DFT results

Sr3Fe2O4Cl2 (I4/mmm) / r²SCAN+U / heat capacity at 50 K and constant volume 55 J/(mol K) / heat capacity at 100 K and constant volume 140 J/(mol K) / heat capacity at 200 K and constant volume 214 J/(mol K) / heat capacity at 298 K and constant volume 242 J/(mol K) / heat capacity at 600 K and constant volume 265 J/(mol K) / heat capacity at 1000 K and constant volume 271 J/(mol K)
K2Ag2GeS4 (Fddd, No. 70) / r2SCAN / heat capacity at 50 K and constant volume 90.9 J/(mol K) / heat capacity at 100 K and constant volume 146.7 J/(mol K) / heat capacity at 200 K and constant volume 193.5 J/(mol K) / heat capacity at 298 K and constant volume 208.8 J/(mol K) / heat capacity at 600 K and constant volume 220.5 J/(mol K) / heat capacity at 1000 K and constant volume 223.2 J/(mol K)
Hf2MoC2N (Imm2, No. 44) / PBEsol+DMFT / Sommerfeld coefficient 6.360 mJ/(mol K²)
LaSc2Pd (P4/mmm, No. 123) / r2SCAN / energy above hull (E_hull) 85 meV/atom / atomization energy per atom 4.43 eV per atom / total DOS at the Fermi energy 0.53 per eV per atom / γ_bare 5.00 mJ/(mol K²) / calculated density 5.84 g/cc
InB5O8(OH)2 (C2) / r2SCAN / heat capacity at 50 K and constant volume 14 J/(mol K) / heat capacity at 100 K and constant volume 54 J/(mol K) / heat capacity at 200 K and constant volume 135 J/(mol K) / heat capacity at 298 K and constant volume 209 J/(mol K) / heat capacity at 600 K and constant volume 340 J/(mol K) / heat capacity at 1000 K and constant volume 400 J/(mol K)
TiCo (Pm-3m), +2% biaxial strain in the (110) plane / PBEsol+DMFT / Sommerfeld coefficient 9.850 mJ/(mol K²)
NiAs-type titanium(II) selenide (TiSe), biaxially strained by -1% in the (11-20) plane / PBEsol+DMFT / Sommerfeld coefficient 4.766 mJ/(mol K²)
MnZn3 (P63/mmc) / r2SCAN / energy above hull (E_hull) 0.0 meV/atom / atomization energy per atom 2.01 eV per atom / total DOS at the Fermi energy 0.39 per eV per atom / γ_bare 3.68 mJ/(mol K²) / calculated density 7.46 g/cc